ZnBa₂I₄F₂ (P4̄m2, no. 115); DFT-r2SCAN; unit cell volume 304.5 Å³; number of formula units Z 1
Ga₂Rh (Fm3̄m, no. 225); DFT (LDA); unit cell volume 195.6 Å³; number of formula units Z 4; volume per atom 16.30 Å³
Na2Pt (Fm-3m); DFT (LDA); unit cell volume (12 atoms) 285.1 Å³
In₆Rh (P4/mmm, no. 123); BEEF-vdW; unit cell volume 180.7 Å³; number of formula units Z 1; volume per atom 25.82 Å³
Zn₂RuSc (Fm3̄m, no. 225); DFT-PBE; unit cell volume 249.1 Å³; number of atoms in the cell 16
L12 IrMn₃; DFT (LDA); unit cell volume 45.32 Å³; number of atoms in the cell 4
InAu₂Ca (Fm3̄m, no. 225); DFT-PBEsol; unit cell volume 330.2 Å³; number of atoms in the cell 16; volume per atom 20.64 Å³
ilmenite-type MnNiO₃; DFT-r2SCAN; unit cell volume (hexagonal axes, 30 atoms) 279.0 Å³